Computed values

* neodymium orthoniobate (P2/c): r2SCANh (remark: 4f moments left out) total magnetization per formula unit 0.00 Bohr magnetons